| compound | space group | system | method | mean IS (vs. InSb) [mm/s] |
|---|---|---|---|---|
| tetragonal Ca2Ni3PtSb4 | P-4m2 | 121Sb Mössbauer effect | r²SCAN | 1.00 |
| monoclinic BiSb3O9 | P21/m | 121Sb Mössbauer effect | r²SCAN | 8.27 |